DFT results

We ran r2SCAN meta-GGA on CaAg2HfF8 [Pmmm] and found that its EFG V_zz (Hf) is -21.3 ×10²¹ V/m², its Hf quadrupolar asymmetry parameter η_Q is 0.84, its modulus of the hafnium nuclear quadrupole coupling e²Qq/h is 1735 MHz and its highest ν_NQR(Hf) is 344 MHz. When Ni3Pt4Al2 [C2/m] is calculated with r2SCAN meta-GGA, the EFG V_zz (Al) is -0.81 ×10²¹ V/m², the Al quadrupolar asymmetry parameter η_Q is 0.99, the modulus of the aluminum nuclear quadrupole coupling e²Qq/h is 2.88 MHz and the highest ν_NQR(Al) is 0.765 MHz.